Formula & Symmetry & Theory & Result \\
\hline
tetragonal Ti$_2$Nb$_2$VN$_5$ & I4mm & PET-OMat-S (machine-learned potential) & conventional cell volume (Z = 2) 202.8 Å³ \\
cubic Ba$_2$CaBr$_6$ & Fm$\bar{3}$m & PBE & cell volume (Z = 4) 1212 Å³; volume per atom 33.68 Å³ \\
hexagonal InBN$_2$ & P$\bar{6}$m2 & LDA & cell volume (Z = 1) 55.99 Å³; volume per atom 14.00 Å³ \\
orthorhombic Cu$_3$Al$_5$ & Amm2 & HISS & cell volume V 228.5 Å³; number of atoms in the cell 16 \\
tetragonal LaAlCrS$_4$ & I$\bar{4}$ & r²SCAN+rVV10 & volume of the unit cell 310.2 Å³; number of atoms in the cell 14 \\
rhombohedral Sr$_3$Cr$_2$O$_8$ & R$\bar{3}$m & r2SCAN & cell volume V (hexagonal axes, 39 atoms) 539.8 Å³ \\
trigonal WMo$_2$N$_3$ & P$\bar{3}$1m & r2SCAN & unit-cell volume 397.4 Å³; number of formula units Z 6; volume per atom 11.04 Å³ \\
orthorhombic WRh & Pmma & r²SCAN+D3(BJ) & cell volume V (Z = 2) 57.82 Å³; volume per atom 14.45 Å³ \\
SrCaSi2N2 & P21/m & N12 & cell volume (12 atoms) 191.4 Å³ \\
monoclinic lutetium pyrogermanate (Lu$_2$Ge$_2$O$_7$) & C2/m & HSE06 & unit cell volume (Z = 2) 300.5 Å³ \\
Li2FeO4 & Fddd & r²SCAN+U & unit-cell volume (Z = 8) 604.2 Å³ \\
monoclinic As$_2$SeS$_2$ & P2$_1$ & r²SCAN+rVV10 & cell volume 254.3 Å³; number of formula units Z 2 \\